GGA-PBEsol gives the (112) surface of NbZnAlGe [I-4m2] a work function φ of 4.50 eV. r²SCAN gives the (0001) surface plane of Sc2Fe3Al [No. 166] a work function φ of 3.43 eV. r²SCAN predicts that the (001) surface plane of Ba2Sc8Mg3Ir5 [No. 139] has a work function φ of 2.19 eV. r²SCAN gives the (101) surface plane of Sc4Se3S2 [No. 12] (terminated by Sc4Se3S2 over Sc4Se3S2) a work function φ of 3.61 eV. GGA-PBEsol gives the (11-20) surface plane of TiMnSb [No. 194] (9.0 Å thick layer) (remark: doubtful) a work function φ of 4.23 eV. r2SCAN+SOC gives the (100) surface plane of LaZn4 [No. 63] (6.2 Å thick layer) a work function φ of 3.77 eV. r²SCAN gives the (010) surface plane of EuNi5As3 [No. 63] (terminated by half a plane of Ni over 2 Ni and 3 As) a work function φ of 4.34 eV. r²SCAN gives the (100) surface plane of ScZrAl2 [No. 123] (terminated by ScZr over 2 Al) a work function φ of 3.41 eV. r²SCAN predicts that the (001) surface of MgIr3Ga2 [P4/mmm] (ending in Ir over Ga) has a work function φ of 4.82 eV. rev-vdW-DF2 gives the (110) surface plane of Cs2TaBr6 [No. 225] (3.8 Å thick layer) a work function φ of 3.73 eV. HSE12 gives the (100) surface of WRu3 [I4/mmm] (7.6 Å film) a work function φ of 4.66 eV. r²SCAN gives the (111) surface of C15 ZrFe2 [Fd-3m] (ending in 3 Fe over Zr) a work function φ of 4.30 eV. r²SCAN gives the (01-15) surface plane of K3Mn2O8 [No. 166] a work function φ of 5.15 eV. r²SCAN predicts that the (001) surface of BaPt2Sb2 [C2/m] (ending in Ba over Pt) has a work function φ of 2.19 eV. optB88-vdW predicts that a nanosheet of TaSiTe [No. 129] (number of layers: 1) has a work function φ of 4.30 eV. r²SCAN predicts that the (103) surface plane of ZrNi2Si2 [No. 139] (terminated by Ni over Si) has a work function φ of 4.44 eV.